tetragonal MgF2 (100) on top of hexagonal Ti (10-10) | r2SCAN+rVV10 (remark: this method missed its lab check) | static permittivity of the film's bulk crystal along the normal 5.29 | electronic permittivity of the film's bulk crystal along the normal 1.96
tetragonal Zr3GeO8 (001) on top of bcc W (100) | r2SCAN+rVV10 (remark: this method missed its lab check) | static permittivity of the film's bulk crystal along the normal 15.7 | electronic permittivity of the film's bulk crystal along the normal 4.56
cubic HfO2 (110) (distorted by relaxation) on top of cubic TiN (100) | r2SCAN+rVV10 (remark: this method missed its lab check) | static permittivity of the film's bulk crystal along the normal 31.9 | electronic permittivity of the film's bulk crystal along the normal 4.93
zircon-type HfSiO4 (110) on top of cubic TaN (100) | r2SCAN+rVV10 (remark: this method missed its lab check) | static permittivity of the film's bulk crystal along the normal 11.4 | electronic permittivity of the film's bulk crystal along the normal 3.66